| Compound | Symmetry | Case | Method | Electronic density of states near the Fermi level (within about 0.4 eV) [states/eV per atom] |
|---|---|---|---|---|
| Ru$_{3}$CoNiAl$_{5}$ | P4mm | N$_\text{i}$ (q = 0), 40-atom simulation cell | r2SCAN-L | 0.466 |
| LiSnS$_{2}$ | R-3m | V$_\text{Li}$ (q = 0), 28-atom simulation cell | DFT-r2SCAN | 0.344 |